Computed values

1. BaAg₂MgV₂O₈ (P3̄, no. 147): GW (G0W0@r²SCAN) theoretical direct gap Eg^dir 4.96 eV, spectral weight of the quasiparticle peak at the VBM 0.75, quasi-particle pole strength at the conduction band bottom 0.82, theoretical band gap in the presence of spin-orbit coupling 4.53 eV, theoretical minimum vertical band gap in the presence of SOC 4.91 eV
2. Cu₂SnTe₂ (C2/c, no. 15): r²SCAN+rVV10 theoretical direct gap Eg^dir 0.36 eV, theoretical band gap in the presence of spin-orbit coupling 0.22 eV
3. TlFeTiS₃ (P1̄, no. 2): DFT (r2SCAN) theoretical direct gap Eg^dir 0.33 eV, theoretical band gap in the presence of spin-orbit coupling 0.32 eV
4. YBe₃As₃ (R3̄, no. 148): hybrid DFT (HSE06) theoretical direct gap Eg^dir 1.47 eV, theoretical band gap in the presence of spin-orbit coupling 0.62 eV, theoretical minimum vertical band gap in the presence of SOC 1.35 eV
5. K₂CeBr₄F₂ (C2/m, no. 12): r²SCAN+rVV10 theoretical direct gap Eg^dir 1.11 eV
6. GeMoO₄ (C2/m, no. 12): hybrid DFT (HSE06) theoretical direct gap Eg^dir 1.73 eV, volumetric mass density 6.38 g/cc
7. RbFeAs₂O₇ (P1̄, no. 2): r²SCAN+U theoretical direct gap Eg^dir 3.08 eV
8. Ca₂CuCoN₂ (Pmmm, no. 47): hybrid DFT (HSE06) theoretical direct gap Eg^dir 1.26 eV